At the DFT-PBEsol level, PbSi5C2Ge4 (#6) shows a unit cell volume (12 atoms) of 216.6 Å³ and a volume per atom of 18.05 Å³. At the SevenNet-0 (machine-learned potential) level, MoSn2 (#70) shows a unit cell volume (48 atoms) of 1030 Å³ and a volume per atom of 21.46 Å³. According to HSEsol, Rb2AlS2I (#40) has a unit cell volume (24 atoms) of 895.0 Å³. At the HSEsol level, ZnPt5P (#123) shows a unit cell volume of 102.0 Å³ and a number of atoms in the cell of 7. According to DFT (r2SCAN), GaAsO4 (C2221) has a unit cell volume of 355.7 Å³ and a number of atoms in the cell of 24. According to r2SCAN+U, GaCrSbO6 (#102) has a unit cell volume of 185.6 Å³, a number of atoms in the cell of 18 and a volume per atom of 10.31 Å³. At the DFT (r2SCAN) level, KBe2BO3Cl2 (#155) shows a unit cell volume (hexagonal axes, Z = 3) of 442.8 Å³. At the DFT-PBE level, RhCuAl4 (#97) shows a unit cell volume (12 atoms) of 185.0 Å³. At the rVV10 level, Y2ZnNi3 (R-3m) shows a unit cell volume (hexagonal axes) of 298.5 Å³ and a number of atoms in the cell of 18. According to r2SCAN+D3(BJ), Sc2Sb2Se3Te3 (Cm) has a unit cell volume of 564.3 Å³ and a number of atoms in the cell of 20. At the DFT-PBE level, LiAl2B2 (P3m1) shows a unit cell volume of 181.6 Å³ and a number of formula units Z of 3. At the DFT (r2SCAN) level, Ti6Cd2C (Fm-3m) shows a unit cell volume (Z = 4) of 590.3 Å³. According to DFT-PBE, ZrGeSiS6 (#3) has a unit cell volume (Z = 1) of 299.0 Å³. According to rev-vdW-DF2, SiICl2 (#12) has a unit cell volume of 549.6 Å³ and a number of formula units Z of 4. According to optB88-vdW, Nb (Fd-3m) has a unit cell volume of 457.9 Å³ and a number of atoms in the cell of 24. According to GFN1-xTB (tight binding), GeSi3 (#160) has a unit cell volume (hexagonal axes) of 270.4 Å³, a number of formula units Z of 3 and a volume per atom of 22.53 Å³. At the rVV10 level, BiSbTe3 (C2/m) shows a unit cell volume of 701.0 Å³ and a number of formula units Z of 4. According to PET-OMAD-S+D3(BJ) (machine-learned potential), ZrSeHI (Cm) has a unit cell volume of 150.9 Å³ and a number of atoms in the cell of 8. At the PBE+rVV10L level, SnGeHf2O8 (Cmm2) shows a unit cell volume of 283.9 Å³ and a number of formula units Z of 2. At the DFT (r2SCAN) level, GdNiSb2 (#129) shows a unit cell volume (Z = 2) of 180.7 Å³. At the DFT (r2SCAN) level, Zn4SeTe3 (R3m) shows a unit cell volume (hexagonal axes, 24 atoms) of 650.1 Å³. According to DFT (r2SCAN), sodium sulphide (Na2S) (#142) has a unit cell volume of 524.6 Å³ and a number of formula units Z of 8. At the hybrid DFT (HSE06) level, CdAl4O7 (#15) shows a unit cell volume of 584.6 Å³ and a number of formula units Z of 4. According to hybrid DFT (HSE06), Bi3InTe6 (#36) has a unit cell volume (Z = 4) of 1440 Å³ and a volume per atom of 36.01 Å³.